Task: estimate the r²SCAN result for tetragonal Fe2Co in No. 139 (remark: not the ground state).
Answer: net moment 6.98 μB/formula unit

Task: estimate the r²SCAN result for tetragonal BaXeF8 in No. 82.
Answer: magnetic moment 0.00 μB/formula unit